Calculated properties

According to self-consistent phonons (a learned potential corrected by r2SCAN, on DFT's structure as the potential relaxed it when warm), NaCd2SbTe (space group P-3m1) (temperature: 600) has a lowest static frequency in the superlattice at 600 K by SCPH in a potential corrected to r2SCAN of 12 cm⁻¹, a static frequency of the softest mode that doubles the cell at 600 K by SCPH in a potential corrected to r2SCAN of 12 cm⁻¹, a static frequency of the lowest optical mode at Γ at 600 K by SCPH in a potential corrected to r2SCAN of 21 cm⁻¹, an anharmonicity σ at 600 K by SCPH in a potential corrected to r2SCAN of 0.46, a vibrational free energy at 600 K by SCPH in a potential corrected to r2SCAN of -252.6 meV per atom and a vibrational entropy at 600 K by SCPH in a potential corrected to r2SCAN of 326.0 J/(mol K).
At the self-consistent phonons (a learned potential corrected by r2SCAN, on DFT's structure as the potential relaxed it when warm) level, CaCd2Sb2 (space group P-3m1) (temperature: 600) shows a lowest static frequency in the superlattice at 600 K by SCPH in a potential corrected to r2SCAN of 17 cm⁻¹, a static frequency of the softest mode that doubles the cell at 600 K by SCPH in a potential corrected to r2SCAN of 27 cm⁻¹, a static frequency of the lowest optical mode at Γ at 600 K by SCPH in a potential corrected to r2SCAN of 45 cm⁻¹, an anharmonicity σ at 600 K by SCPH in a potential corrected to r2SCAN of 0.40, a vibrational free energy at 600 K by SCPH in a potential corrected to r2SCAN of -231.4 meV per atom and a vibrational entropy at 600 K by SCPH in a potential corrected to r2SCAN of 311.5 J/(mol K).